Simulation summary

At the GGA-PBE level, GeSiTi₂ in C2/m, No. 12 shows a volume of the conventional unit cell of 125.2 Å³, a number of formula units Z of 2 and a volume per atom of 15.65 Å³.

According to r2SCAN+rVV10, AlInO₃ in P6₃/mmc, No. 194 has a volume of the conventional unit cell (Z = 2) of 108.0 Å³.

At the LDA level, Nb₂O₆SrTa in Amm2, No. 38 shows a volume of the conventional unit cell of 244.8 Å³ and a number of atoms in the cell of 20.

According to GGA-PBEsol, Ag₂S₂SiTe₂Zn in C2, No. 5 has a volume of the conventional unit cell (32 atoms) of 782.4 Å³.